Computed values

Formula & Symmetry & Method & Formation energy relative to the convex hull [meV/atom] & Atomization energy per atom [eV atom⁻¹] & DOS at the Fermi level [per eV per atom] & Band-structure Sommerfeld coefficient γ$_{band}$ [mJ/(mol K²)] & Theoretical density [g/cm3] & ΔE$_f$ with SOC [eV atom⁻¹] \\
\hline
LaMg$_3$Pt$_2$ & Immm & r2SCAN & 88 & 4.18 & 0.40 & 5.70 & 7.70 & -0.752 \\